A15 V3Co, (100) slab, top layer a half layer of V, then V2Co; r²SCAN; average surface stress (fxx + fyy)/2 (positive in tension): 3.0 N/m